First-principles data

| compound | space group | functional | result |
|---|---|---|---|
| Sc3Mg12Ag | No. 123 | r2SCAN | average partial charge on scandium by Bader partitioning 0.86 e; average partial charge on magnesium by Bader partitioning 0.08 e; average partial charge on silver by Bader partitioning -3.59 e |
| Ca2Pd5Cu2Ag | No. 127 | r2SCAN | average partial charge on calcium by Bader partitioning 1.39 e; average partial charge on palladium by Bader partitioning -0.52 e; average partial charge on copper by Bader partitioning -0.06 e; average partial charge on silver by Bader partitioning -0.07 e |
| Cs4ZrTe4 | P42/nmc | r2SCAN+rVV10 | average partial charge on cesium by Bader partitioning 0.77 e; average partial charge on zirconium by Bader partitioning 1.70 e; average partial charge on tellurium by Bader partitioning -1.20 e |
| CrRh4AgGa2 | No. 123 | r2SCAN | average partial charge on chromium by Bader partitioning 1.03 e; average partial charge on rhodium by Bader partitioning -0.54 e; average partial charge on silver by Bader partitioning 0.00 e; average partial charge on gallium by Bader partitioning 0.56 e |